[RPBE] Ag1 Po1 (space group P6_3/mmc), slab: large: S adsorption energy (RPBE) = 0.49 eV